1. FeNiSi in Pnma: r2SCAN single-crystal elastic constant C44 103 GPa, single-crystal elastic constant C55 79.4 GPa, single-crystal elastic constant C66 129 GPa
2. In₃Ni₂Sr₃ in #12: r2SCAN imaginary dielectric function ε_2 (interband only) at 0.5 eV 74, imaginary dielectric function ε_2 (interband only) at 0.75 eV 42, imaginary dielectric function ε_2 (interband only) at 1 eV 26, imaginary dielectric function ε_2 (interband only) at 1.25 eV 20, imaginary dielectric function ε_2 (interband only) at 1.5 eV 16, imaginary dielectric function ε_2 (interband only) at 2 eV 12
3. α-strontium disilicide: r2SCAN principal component of the electric field gradient at the strontium site 3.64 ×10²¹ V/m², η_Q(Sr) 0.00, size of the Sr NMR quadrupolar coupling C_Q 26.9 MHz, highest ν_NQR(Sr) 4.48 MHz, principal component of the electric field gradient at the silicon site -3.98 ×10²¹ V/m², η_Q(Si) 0.00
4. ZnCuLa₂Si₂ in #187: r2SCAN ħω_p (intraband, unscreened) 2.74 eV, minimum unscreened ħω_p over polarizations 1.09 eV, lowest bulk plasmon energy 13.36 eV, opaque-surface solar absorptance α_sol 53 %, luminous transmittance T_lum for a 10 nm thin film 32 %, spectral extent of optical hyperbolicity 0.00 eV